Calculated properties

Formula & Symmetry & System & Functional & Remark & Result \\
\hline
Cs2Y2PaSe6 & C2/m & at 600 K & r2SCAN+rVV10 & - & κ_lat 0.77 W/(m·K); k_L (no isotope scattering) 0.77 W/(m·K); lattice thermal conductivity at a grain size of 100 nm 0.66 W/(m·K); phonon thermal diffusivity 0.65 mm²/s; isochoric heat capacity Cv 1.18 MJ/(m³ K); mode-heat-capacity-weighted average anharmonic linewidth as a percentage of frequency 3.9 \\
Ho2Si2O7 & Pnma, No. 62 & calculated at 600 K & r²SCAN & - & κ_lat (a axis) 2.5 W/(m·K); κ_ph ∥ b 3.2 W/(m·K); κ_L along c 3.0 W/(m·K) \\
Y2CoGeO6 & P21/c & at 300 K & r2SCAN+U & - & κ_lat (a axis) 6.2 W/(m·K); κ_ph ∥ b 6.5 W/(m·K); κ_L along c 6.2 W/(m·K) \\
dibarium ferrite & Imma, No. 74 & calculated at 300 K & r2SCAN+U & - & κ_lat (a axis) 2.8 W/(m·K); κ_ph ∥ b 1.5 W/(m·K); κ_L along c 1.8 W/(m·K) \\
Ho2HfS5 (holmium hafnium sulfide) & Pnma, No. 62 & calculated at 600 K & r²SCAN & - & κ_lat (a axis) 1.4 W/(m·K); κ_ph ∥ b 1.8 W/(m·K); κ_L along c 1.8 W/(m·K) \\
ordered Sn0.25Ge0.75O2 & Immm, No. 71 & calculated at 300 K & r²SCAN & - & κ_lat 23 W/(m·K); k_L (no isotope scattering) 24 W/(m·K); lattice thermal conductivity at a grain size of 100 nm 13 W/(m·K); phonon thermal diffusivity 7.8 mm²/s; isochoric heat capacity Cv 2.90 MJ/(m³ K); mode-heat-capacity-weighted average anharmonic linewidth as a percentage of frequency 1.1 \\
TaS4 (tantalum sulfide) & C2/c, No. 15 & calculated at 600 K & r2SCAN+rVV10 & - & κ_lat 3.4 W/(m·K); k_L (no isotope scattering) 3.4 W/(m·K); lattice thermal conductivity at a grain size of 100 nm 2.4 W/(m·K); phonon thermal diffusivity 1.9 mm²/s; isochoric heat capacity Cv 1.79 MJ/(m³ K); mode-heat-capacity-weighted average anharmonic linewidth as a percentage of frequency 2.4 \\
Sr2Pt3O9 & I23 & at 300 K & r²SCAN & metallic, and in good metals electrons carry most of the heat; the lattice part leaves out scattering by electrons, so may be too high & κ_lat 5.2 W/(m·K); k_L (no isotope scattering) 5.2 W/(m·K); lattice thermal conductivity at a grain size of 100 nm 3.2 W/(m·K); phonon thermal diffusivity 2.4 mm²/s; isochoric heat capacity Cv 2.21 MJ/(m³ K); mode-heat-capacity-weighted average anharmonic linewidth as a percentage of frequency 1.1 \\
AsSBr & P21/c, No. 14 & calculated at 600 K & r2SCAN+rVV10 & - & κ_ph ∥ b 0.72 W/(m·K) \\
Bi2Ba2O2Se3 & C2/m, No. 12 & calculated at 600 K & r2SCAN+rVV10 & - & κ_lat (a axis) 0.60 W/(m·K); κ_ph ∥ b 1.3 W/(m·K); κ_L along c 0.57 W/(m·K) \\
In2Li2SiS6 & Cc, No. 9 & calculated at 600 K & r²SCAN & - & κ_lat 1.1 W/(m·K); k_L (no isotope scattering) 1.1 W/(m·K); lattice thermal conductivity at a grain size of 100 nm 0.85 W/(m·K); phonon thermal diffusivity 0.62 mm²/s; isochoric heat capacity Cv 1.79 MJ/(m³ K); mode-heat-capacity-weighted average anharmonic linewidth as a percentage of frequency 6.9 \\
MgCr2SnSe6 (magnesium chromium tin selenide) & R3, No. 146 & calculated at 300 K & r²SCAN & - & κ_lat (a axis) 4.2 W/(m·K); κ_ph ∥ b 4.2 W/(m·K); κ_L along c 4.9 W/(m·K) \\
ZrSn2O6 (zirconium tin oxide) & P-31m, No. 162 & calculated at 600 K & r²SCAN & - & κ_lat 7.8 W/(m·K); k_L (no isotope scattering) 7.9 W/(m·K); lattice thermal conductivity at a grain size of 100 nm 5.5 W/(m·K); phonon thermal diffusivity 2.5 mm²/s; isochoric heat capacity Cv 3.14 MJ/(m³ K); mode-heat-capacity-weighted average anharmonic linewidth as a percentage of frequency 2.6 \\
Al2Mg2Se4S & P-3m1, No. 164 & calculated at 600 K & r2SCAN+rVV10 & - & κ_lat (a axis) 3.6 W/(m·K); κ_ph ∥ b 3.6 W/(m·K) \\
CrCa2SbO6 & P21/m, No. 11 & calculated at 300 K & r2SCAN+U & - & κ_lat 7.0 W/(m·K); k_L (no isotope scattering) 7.0 W/(m·K); lattice thermal conductivity at a grain size of 100 nm 4.8 W/(m·K); phonon thermal diffusivity 2.5 mm²/s; isochoric heat capacity Cv 2.77 MJ/(m³ K); mode-heat-capacity-weighted average anharmonic linewidth as a percentage of frequency 1.6 \\
Ba2AlSbO6 & Fm-3m & at 300 K & r²SCAN & - & κ_lat 9.4 W/(m·K); k_L (no isotope scattering) 9.4 W/(m·K); lattice thermal conductivity at a grain size of 100 nm 5.7 W/(m·K); phonon thermal diffusivity 3.6 mm²/s; isochoric heat capacity Cv 2.61 MJ/(m³ K); mode-heat-capacity-weighted average anharmonic linewidth as a percentage of frequency 2.0 \\
Ba2InBiO (barium indium bismuth oxide) & P21/m, No. 11 & calculated at 300 K & r2SCAN+rVV10 & - & κ_lat (a axis) 1.7 W/(m·K); κ_ph ∥ b 2.6 W/(m·K); κ_L along c 1.3 W/(m·K) \\
Ba7Ti2Ta4O21 & R-3m & at 600 K & r²SCAN & - & κ_lat 2.0 W/(m·K); k_L (no isotope scattering) 2.0 W/(m·K); lattice thermal conductivity at a grain size of 100 nm 1.8 W/(m·K); phonon thermal diffusivity 0.74 mm²/s; isochoric heat capacity Cv 2.77 MJ/(m³ K); mode-heat-capacity-weighted average anharmonic linewidth as a percentage of frequency 4.5 \\
FeVP2O8F2 & P-1, No. 2 & calculated at 300 K & r2SCAN+U & - & κ_lat 5.9 W/(m·K); k_L (no isotope scattering) 5.9 W/(m·K); lattice thermal conductivity at a grain size of 100 nm 4.4 W/(m·K); phonon thermal diffusivity 2.4 mm²/s; isochoric heat capacity Cv 2.41 MJ/(m³ K); mode-heat-capacity-weighted average anharmonic linewidth as a percentage of frequency 2.0 \\
Ca2Pd3O8 (calcium palladium oxide) & C2/m, No. 12 & calculated at 600 K & r²SCAN & - & κ_lat (a axis) 5.5 W/(m·K); κ_ph ∥ b 10 W/(m·K); κ_L along c 9.8 W/(m·K) \\
BaSrMnS3 (barium strontium manganese sulfide) & Pnma, No. 62 & calculated at 300 K & r2SCAN+rVV10 & - & κ_lat (a axis) 2.5 W/(m·K); κ_ph ∥ b 3.2 W/(m·K); κ_L along c 1.9 W/(m·K) \\
MgNi3F8 (magnesium nickel fluoride) & R-3m, No. 166 & calculated at 600 K & r2SCAN+U+rVV10 & - & κ_lat 6.1 W/(m·K); k_L (no isotope scattering) 6.1 W/(m·K); lattice thermal conductivity at a grain size of 100 nm 5.2 W/(m·K); phonon thermal diffusivity 1.7 mm²/s; isochoric heat capacity Cv 3.52 MJ/(m³ K); mode-heat-capacity-weighted average anharmonic linewidth as a percentage of frequency 3.6 \\
barium uranate & Pbcm, No. 57 & calculated at 600 K & r²SCAN & - & κ_lat (a axis) 1.2 W/(m·K); κ_ph ∥ b 1.7 W/(m·K); κ_L along c 1.9 W/(m·K) \\
Zn3CoO4 (zinc cobalt oxide) & Pmn21, No. 31 & calculated at 300 K & r2SCAN+U & - & κ_lat (a axis) 38 W/(m·K); κ_ph ∥ b 38 W/(m·K); κ_L along c 46 W/(m·K) \\
SrPdSe2O6 & C2/c, No. 15 & calculated at 300 K & r²SCAN & - & κ_lat 2.5 W/(m·K); k_L (no isotope scattering) 2.5 W/(m·K); lattice thermal conductivity at a grain size of 100 nm 2.0 W/(m·K); phonon thermal diffusivity 1.2 mm²/s; isochoric heat capacity Cv 2.02 MJ/(m³ K); mode-heat-capacity-weighted average anharmonic linewidth as a percentage of frequency 2.5 \\
Sr6CdHfB6O18 & R-3, No. 148 & calculated at 300 K & r²SCAN & - & κ_lat (a axis) 1.4 W/(m·K); κ_ph ∥ b 1.4 W/(m·K); κ_L along c 1.8 W/(m·K) \\
Cs3Nb2Br9 (cesium niobium bromide) & P63/mmc, No. 194 & calculated at 300 K & r2SCAN+rVV10 & - & κ_lat (a axis) 0.41 W/(m·K); κ_ph ∥ b 0.41 W/(m·K); κ_L along c 0.44 W/(m·K) \\
ordered W0.5Mo0.5Se2 & P-6m2, No. 187 & calculated at 300 K & r2SCAN+rVV10 & - & κ_lat 35 W/(m·K); k_L (no isotope scattering) 38 W/(m·K); lattice thermal conductivity at a grain size of 100 nm 15 W/(m·K); phonon thermal diffusivity 19 mm²/s; isochoric heat capacity Cv 1.85 MJ/(m³ K); mode-heat-capacity-weighted average anharmonic linewidth as a percentage of frequency 0.26 \\
ordered Mg0.5Hg0.5S & P3m1, No. 156 & calculated at 300 K & r²SCAN & - & κ_lat (a axis) 4.3 W/(m·K); κ_ph ∥ b 4.3 W/(m·K); κ_L along c 1.8 W/(m·K) \\
NiSbAsO6 & P-31c & at 600 K & r2SCAN+U & - & κ_lat 6.0 W/(m·K); k_L (no isotope scattering) 6.0 W/(m·K); lattice thermal conductivity at a grain size of 100 nm 4.5 W/(m·K); phonon thermal diffusivity 1.7 mm²/s; isochoric heat capacity Cv 3.55 MJ/(m³ K); mode-heat-capacity-weighted average anharmonic linewidth as a percentage of frequency 2.4 \\
orthorhombic lithium hexafluoroferrate & - & calculated at 300 K & r2SCAN+U & - & κ_lat 2.0 W/(m·K); k_L (no isotope scattering) 2.0 W/(m·K); lattice thermal conductivity at a grain size of 100 nm 1.8 W/(m·K); phonon thermal diffusivity 0.58 mm²/s; isochoric heat capacity Cv 3.38 MJ/(m³ K); mode-heat-capacity-weighted average anharmonic linewidth as a percentage of frequency 6.7 \\
BaZnCO3F2 & P63/m, No. 176 & calculated at 300 K & r²SCAN & - & κ_lat (a axis) 1.8 W/(m·K); κ_ph ∥ b 1.8 W/(m·K); κ_L along c 2.0 W/(m·K) \\